Calculated properties

Calculations on orthorhombic CuPtO2 (copper platinum oxide) (No. 53) with r²SCAN+U yield a distance to the convex hull of 0.0 meV/atom, a theoretical density of 10.21 g/cm3 and a DFT+SOC formation energy of -0.732 eV/atom. Calculations on monoclinic Cu2MnSnSe3S (No. 8) with r²SCAN yield a shear elastic modulus of 22.6 GPa, a Young's modulus of 60.7 GPa, a Poisson coefficient of 0.34, a theoretical density of 5.19 g/cm3, an incompressibility K of 63.2 GPa and an elastic anisotropy (universal index) of 0.94. Calculations on orthorhombic CaHf3N4 (calcium hafnium nitride) (No. 65) with r²SCAN yield a theoretical density of 10.84 g/cm3, an E_hull (compound itself excluded from the hull) of 25 meV/atom, an atomization energy per atom of 6.89 eV/atom and a DOS at EF of 0.20 per eV per atom. With r²SCAN, we obtain for rhombohedral Na4ZnU3N8 (sodium zinc uranium nitride) (No. 166) a distance to the convex hull of 30 meV/atom, an atomization energy per atom of 4.74 eV/atom, a theoretical density of 7.26 g/cm3 and a DFT+SOC formation energy of -0.999 eV/atom.